Pb2SnSiSb4 (I-4) was studied in optB88-vdW, where its unit-cell volume equals 478.3 Å³ and its number of formula units Z equals 2.